DFT results

Calculations on GaSb₃O₆ in P2₁ with HSE06 yield a calculated smallest direct band-gap energy E_g,dir of 3.34 eV.